DFT results

Formula; Space group; Theory; Remark; Result
CeLa2As3; I4/mmm; r2SCAN meta-GGA; -; "unit cell volume 351.4 Å³; number of atoms in the cell 12"
AuIrMn2; P4/mmm; MACE-MPA-0 (machine-learned potential); not the ground state; "cell volume V (Z = 1) 61.40 Å³; volume per atom 15.35 Å³"
Sc3SbBi2; P-3m1; HSE03+SOC; -; cell volume (6 atoms) 158.0 Å³
NbAsO3; C2/c; r²SCAN+rVV10; -; "conventional cell volume 561.6 Å³; number of formula units Z 8"
PtNi3; Imm2; r2SCAN meta-GGA; -; "volume of the unit cell (8 atoms) 96.16 Å³; volume per atom 12.02 Å³"
MgZn7; P-6m2; GGA-PBEsol; -; unit cell volume (8 atoms) 117.3 Å³
Ca2Ge; Pnma; OFR2; -; volume of the conventional unit cell (Z = 4) 325.8 Å³
Cu3PtY4; Pmm2; HSE06 hybrid DFT; -; volume of the unit cell (Z = 1) 176.9 Å³